First-principles data

crystal	space group	theory	calculated optical absorption onset relative to E_g [eV]	direct absorption onset at α = 10 μm⁻¹ [eV]	direct absorption coefficient at 589 nm [per μm]	ideal solar cell efficiency for a 0.5 μm thick absorber with direct absorption only [%]
monoclinic Ca2VWO6	P2_1/c	r²SCAN+U shifted to the HSE06 gap	0.25	1.70	75	22.9
CuRhS2	R3m	r²SCAN shifted to the HSE06 gap	0.59	1.78	51	16.4
rhombohedral CdMn3I8	R-3m	r²SCAN+U+rVV10 shifted to the HSE06 gap	0.59	4.39	0.00	2.0
CsInSnBr4	I4mm	r²SCAN+rVV10 shifted to the HSE06 gap	0.01	2.33	9.6	29.5